Calculated properties

According to DFT-HSE06, Ge1 Mo1 O6 Zr1 [#102] has a calculated Eg of 1.76 eV.
At the DFT-HSE06 level, ordered Sb2S0.5Se2.5 [#12] (-1.2% isotropic strain within the (001) plane) shows a calculated Eg of 0.00 eV.
At the DFT-HSE06 level, BaSe2 [I4/mcm] shows a calculated Eg of 1.69 eV.
At the DFT-HSE06 level, RbBiGeS4 [P21/c] (on the r2SCAN+rVV10 structure) shows a calculated Eg of 2.59 eV. In the lab, RbBiGeS4 (monoclinic) shows a band gap of 2.23 eV.
According to DFT-r2SCAN, O8 Si1 Y4 [#12] has a calculated Eg of 4.05 eV.
According to HSE06+D3, Re1 Se6 Ta1 W1 [#1] has a calculated Eg of 1.35 eV.
According to DFT-HSE06, B1 C4 Cs1 N4 [#88] has a calculated Eg of 7.92 eV.
At the r²SCANh level, Cs2 Hg1 S8 Sn3 [#19] shows a calculated Eg of 2.82 eV. Experimentally, it has a band gap of 2.72 eV (orthorhombic).
According to r²SCAN+SOC, ZrSi2-type HfGe2 (uniaxial strain ε = -2% along [001]) has a calculated Eg of 0.00 eV. When unstrained HfGe2 (Cmcm) is measured, the band gap is 0 eV (a metal, no gap).
At the DFT-PBEsol level, Al6 As1 Sb5 [#25] shows a calculated Eg of 0.79 eV.
At the DFT-HSE06 level, Cd1 Np3 Rb2 S8 [#8] shows a calculated Eg of 2.34 eV.
According to r²SCAN+rVV10, Br6 Ce1 Cs1 Li1 [#163] has a calculated Eg of 1.50 eV.
According to DFT-HSE06, As2 Ba1 Cd1 Rb2 [#26] has a calculated Eg of 0.78 eV.
At the B1WC level, As2 Ge2 Te5 [#164] (-1.6% isotropic strain within the (10-10) plane) (remark: doubtful) shows a calculated Eg of 0.58 eV.
At the M06-2X level, Al5 As4 In2 P3 [#160] shows a calculated Eg of 3.70 eV.
At the HSEsol level, chalcopyrite AgGaSe2 [I-42d] shows a calculated Eg of 1.35 eV. In the lab, AgGaSe2 (I-42d) shows a band gap of 1.8 eV (chalcopyrite, 298 K).
At the DFT-HSE06 level, Br1 K6 O5 Sb1 [#216] shows a calculated Eg of 2.53 eV.
According to DFT-PBEsol, Rb2Na3Br5 [C2/m] (+1% uniaxial strain along [001], other dimensions held) has a calculated Eg of 3.88 eV.
At the DFT-PBEsol level, the (001) surface of HfNb2Mo8 [C2/m] (20.6 Å film) shows a calculated Eg of 0.00 eV.
At the r²SCAN+rVV10 level, C4H7AsO2S2 [#43] shows a calculated Eg of 3.55 eV.
At the DFT-HSE06 level, Mn1 Rb1 Se3 Y1 [#63] shows a calculated Eg of 2.95 eV.
At the r²SCANh level, F2 N2 Zn1 [#12] (pressure: 0.5 GPa) shows a calculated Eg of 6.67 eV.
According to GW (G0W0@r²SCAN), olivine-type CaYGaO4 [Pnma] has a calculated Eg of 6.17 eV.
At the DFT-HSE06 level, AcFe3(BO3)4 [R32] shows a calculated Eg of 3.64 eV.